Computed values

We ran DFT-r2SCAN on RhSb (space group P63/mmc, No. 194) and found that its interband part of Im ε(ω) at a photon energy of 3 eV is 7.8 and its interband part of Im ε(ω) at a photon energy of 5 eV is 11.

We ran DFT-r2SCAN on Co2ZnGa2 (space group P4/mbm, No. 127) and found that its m(Co) is 0.96 Bohr magnetons.

We ran DFT-HSE06 on Ga3AlP2As2 (space group Pm, No. 6) and found that its calculated Eg is 1.8 eV.

We ran DFT-r2SCAN on NaYPd6O8 (space group Pm-3) and found that its average atomic basin volume of sodium from Bader analysis is 7.9 Å³, its average atomic basin volume of yttrium from Bader analysis is 11.7 Å³, its average atomic basin volume of palladium from Bader analysis is 14.6 Å³ and its average atomic basin volume of oxygen from Bader analysis is 10.4 Å³.

We ran DFT-r2SCAN on the (11-21) surface of MnRuAs (space group P-62m) (ending in RuAs over Mn) and found that its work function is 4.6 eV.

When GaHf2Te4 (space group C2/m, No. 12) is calculated with r2SCAN+rVV10, the formation energy is -0.7 eV/atom.

As measured, C (Fd-3m) has a band gap of 5.47 eV (diamond, undoped). When C (space group Fd-3m) is calculated with GW (G0W0 from r2SCAN), the calculated Eg is 5.8 eV.

We ran r2SCAN + spin-orbit coupling on p-type conduction in Sc2Se3 (space group R-3, No. 148) (remark: The undoped crystal's own electrons and holes change the coefficient by 10 μV/K or more up to 10¹⁸ per cm³ at 900 K, and the second set's often at heavier doping and lower temperature too. Those values hang on the gap, and on giving electrons and holes the same relaxation time. r2SCAN usually makes a gap too narrow. HSE06 gives these bands a gap of 1.68 eV) and found that its highest power factor normalised by the relaxation time at 300 K is 4.3 ×10¹⁰ W/(m K² s), its highest power factor normalised by the relaxation time at 600 K is 14 ×10¹⁰ W/(m K² s) and its highest power factor normalised by the relaxation time at 900 K is 26 ×10¹⁰ W/(m K² s).